Simulation summary

Formula  Symmetry  Functional  Energy of cohesion [eV/atom]
MnP-type nickel monosilicide  Pnma  DFT (r2SCAN)  5.14
Ti2Ag  I4/mmm  DFT (r2SCAN)  4.11